DFT results

Sn5Sr3 (space group Cmcm), iron in an interstitial position by DFT-r2SCAN → effective volume of one added iron atom 27.8 Å^3, change in total magnetization of the cell upon insertion of one Fe atom 2.21 μB